Crystal & Space group & Functional & Result \\
\hline
rock salt AlP & - & r²SCAN & conventional cell volume 128.6 Å³; number of atoms in the cell 8; volume per atom 16.07 Å³ \\
LiPb$_{2}$YSe$_{4}$ & P2/m & r2SCAN+rVV10 & unit cell volume (Z = 1) 207.9 Å³; volume per atom 25.99 Å³ \\
beta-HgS & F-43m & Stillinger-Weber (force field) & cell volume (Z = 4) 201.0 Å³ \\
HgBi & R-3m & r2SCAN+rVV10 & unit cell volume (hexagonal axes) 162.5 Å³; number of formula units Z 3 \\
Ca8Bi5At & I-4 & r2SCAN+rVV10 & unit-cell volume (28 atoms) 900.8 Å³ \\
ScCo$_{2}$Ag & P4/mmm & r²SCAN & volume of the unit cell 58.62 Å³; number of atoms in the cell 4; volume per atom 14.66 Å³ \\
WTa$_{2}$Ru$_{5}$ & Fmm2 & PBEsol & conventional cell volume 470.2 Å³; number of atoms in the cell 32; volume per atom 14.69 Å³ \\
RbIrS$_{2}$ & R$\bar{3}$m & TPSS & unit cell volume (hexagonal axes, 12 atoms) 304.3 Å³ \\